According to DFT-LDA, Mo3SeS5 (Cm) has a unit-cell volume (Z = 2) of 311.5 Å³ and a volume per atom of 17.30 Å³.